DFT results

## AuMgO$_2$ (C2/m, No. 12)
MACE-MPA-0 (machine-learned potential) results
formation energy per atom: -1.22 eV per atom

## nickel(III) sulfide (Ni$_2$S$_3$) (R-3c, No. 167)
r2SCAN meta-GGA results
CIE 1976 lightness: 79
CIE 1976 a* coordinate: -2
CIE 1976 b* coordinate: 0.00
CIELAB chroma C*: 2

## BiCo$_4$In$_4$Sb$_3$ (P-43m, No. 215), -1% uniaxial strain along [110]
r2SCAN+SOC results
volume: 19.7 A^3/atom

## Sn$_2$Pd$_7$Ba$_3$ (R-3m, No. 166)
r2SCAN meta-GGA results
Fermi-level density of states: 0.38 per eV per atom

## Hf$_2$SrBaO$_6$ (I-42m, No. 121)
r2SCAN meta-GGA results
⟨q$_{Bader}$⟩(Ba): 1.56 e
⟨q$_{Bader}$⟩(Sr): 1.63 e
⟨q$_{Bader}$⟩(Hf): 2.68 e
⟨q$_{Bader}$⟩(O): -1.43 e

## CoMnO$_4$ (Imma, No. 74), (110) facet, 8.0 Å film
r2SCAN meta-GGA results
remark: doubtful
average distance from each atom to its closest neighbor: 1.812 Å
slab thickness d between the centres of the outermost atoms: 6.471 Å
minimum interatomic distance: 1.709 Å

## Na$_2$KPO$_3$S (Cm, No. 8), neutral Na antisite on the K site (Na$_\text{K}$), 32-atom cell, from the pure elements
MACE-MPA-0 (machine-learned potential) results
ΔE$_f$: 0.42 eV

## β-Si3N4 (P63/m), Gd on Si's site
r2SCAN with HSE06 band edges results
number of unpaired spins in the 0 charge state (4f electrons not counted): 1
number of unpaired spins in the -1 charge state (4f electrons not counted): 0.00

## GaPb$_2$NaI$_6$ (R3, No. 146)
r2SCAN+rVV10 results
distance to the convex hull: 64 meV per atom
cohesive energy E$_c$: 2.66 eV per atom
ρ: 5.18 g/cm3
E$_{form}$ (SOC): -0.694 eV per atom

## La$_2$Si$_2$O$_7$(001)/CrCl$_3$(0001)
r2SCAN+rVV10 with HSE06 band edges results
ΔE$_v$ (La$_2$Si$_2$O$_7$ relative to CrCl$_3$): 1.58 eV
ΔE$_c$ (La$_2$Si$_2$O$_7$ relative to CrCl$_3$): 4.62 eV

## Zn$_5$YCa$_4$ (P4/mmm, No. 123)
r2SCAN meta-GGA results
Im ε$_{inter}$ at ħω = 3 eV: 7.5
Im ε$_{inter}$ at ħω = 5 eV: 4.2

## CoMnLaSi$_2$ (I-4m2, No. 119), (101) facet, Si termination above Co
r2SCAN meta-GGA results
vacuum work function: 4.62 eV

## V$_7$S$_8$ (P-1, No. 2), (100) facet, 2 S termination above V and, on the other side, 2 S termination above 4 V, 2 S, 2 S and 2 V
r2SCAN meta-GGA results
mean surface excess energy per unit area: 1.13 J/m²
mean direction-averaged surface stress (tensile positive): 0.5 N/m

## SnGa$_8$Zn$_2$ (Cmmm, No. 65)
r2SCAN meta-GGA results
Im ε$_{inter}$ at ħω = 3 eV: 13
Im ε$_{inter}$ at ħω = 5 eV: 3.2

## β-iron tetraphosphide
r2SCAN meta-GGA results
rigidity modulus: 126 GPa
Young's modulus (Y): 294 GPa
ν: 0.17
ρ: 4.12 g/cm3
bulk modulus: 146 GPa
universal elastic anisotropy (A$_U$): 0.34
measured: FeP4 (monoclinic, P21/c): density 4.133 g/cm³

## Sr2MgGa7 (C222)
DFT (PBEsol) results
formation energy per atom: -0.43 eV per atom

## HfCu8In3 (R3m)
r2SCAN meta-GGA results
Fermi-level density of states: 0.24 per eV per atom

## Pu$_3$AgTl$_4$S$_8$ (R-3m, No. 166)
r2SCAN+rVV10 results
PDOS(E$_F$) of thallium 6s orbitals per eV per atom of Tl: 0.026
PDOS(E$_F$) of thallium 6p orbitals per eV per atom of Tl: 0.017
PDOS(E$_F$) of silver 4d orbitals per eV per atom of Ag: 0.10
PDOS(E$_F$) of plutonium 6d orbitals per eV per atom of Pu: 0.040
PDOS(E$_F$) of plutonium 5f orbitals per eV per atom of Pu: 2.63
PDOS(E$_F$) of sulfur 3p orbitals per eV per atom of S: 0.070

## Y10SiSb5 (Pmc21)
r2SCAN+rVV10 results
Fermi-level density of states: 0.68 per eV per atom

## CrBaF$_5$ (P2$_1$2$_1$2$_1$, No. 19)
r2SCAN+DMFT at 600 K, paramagnetic results
maximum DMFT instantaneous local moment √⟨m_z²⟩: 3.00 μ_B
largest long-time local moment (z component, paramagnetic DMFT): 2.92 μ_B

## SnRhNiTi (I-4m2, No. 119), tin-119 Mössbauer spectra
r2SCAN meta-GGA results
Sn isomer shift relative to CaSnO$_3$ or SnO$_2$: 1.27 mm/s
tin quadrupole splitting Δ: -0.62 mm/s
EFG tensor eigenvalue V$_{zz}$ for Sn: 7.44 ×10²¹ V/m²
EFG asymmetry (Sn): 0.00

## 4H-SiC channel with an a-BScO$_3$ dielectric
r2SCAN with hybrid band edges results
remark: a learned potential made the glass; this method failed a lab check: barrier for electrons
electron injection barrier: 1.554 eV

## platinum digermanide (PtGe$_2$) (P2$_1$/c, No. 14)
r2SCAN meta-GGA results
platinum 5d occupation number per atom: 8.9
mean energy of the filled platinum 5d states measured from the Fermi level: -3.94 eV
germanium 4s occupation number per atom: 1.5
mean energy of the filled germanium 4s states measured from the Fermi level: -8.27 eV
germanium 4p occupation number per atom: 2.5
mean energy of the filled germanium 4p states measured from the Fermi level: -3.37 eV

## BiTlLiCl$_5$ (C2/c, No. 15)
r2SCAN+rVV10 results
⟨q$_{Bader}$⟩(Li): 0.90 e
⟨q$_{Bader}$⟩(Tl): 0.78 e
⟨q$_{Bader}$⟩(Bi): 1.78 e
⟨q$_{Bader}$⟩(Cl): -0.69 e